Calculated properties

HSE06 with spin-orbit coupling run on Sr₃Ca₂Hf₄O₁₃ in Cmc2₁ finished: band gap with spin-orbit coupling in HSE06 = 5.88 eV, spin splitting at the valence edge in HSE06 = 15 meV, linear coefficient of the valence edge's spin splitting in HSE06 = 0.19 eV Å, share of Rashba's pattern in the valence edge's spins in HSE06 = 52 %, share of the valence edge's spins on one axis in HSE06 = 100 %, overall share of the valence edge's spins on one axis in HSE06 = 98 %